Simulation summary

[GGA-PBE] EuAu2Al2 (I4/mmm): maximum local magnetic moment = 6.75 Bohr magnetons, μ_0M = 0.00 T, abs(P(E_F)) = 0.0 %, min(E_non-FM) − E_FM = -5 meV per magnetic atom
[HSE] lutetium nickelate perovskite (No. 14): maximum local magnetic moment = 1.63 Bohr magnetons, μ_0M = 0.23 T, min(E_non-FM) − E_FM = 2 meV per magnetic atom [observed: ordered moment 1.4 μB (monoclinic P21/n, for Ni, larger-moment Ni site, charge-ordered)]